Computed values

r2SCAN+rVV10 gives Cu(AsF6)2 [P-1] a layer thickness z_max − z_min from atomic coordinates of 6.89 Å, an interlayer spacing in the crystal of 7.97 Å and a shortest distance between atoms in adjacent layers of 2.86 Å.
r2SCAN+rVV10 predicts that AlPS4 [C2/m] has a layer thickness z_max − z_min from atomic coordinates of 3.67 Å, an interlayer spacing in the crystal of 6.15 Å and a shortest distance between atoms in adjacent layers of 3.63 Å.
r2SCAN+rVV10 gives Hf2Se3S [P-3m1] a layer thickness z_max − z_min from atomic coordinates of 3.16 Å, a relaxation strain of the exfoliated layer of 0.0 %, an interlayer spacing in the crystal of 6.16 Å and a shortest distance between atoms in adjacent layers of 3.69 Å.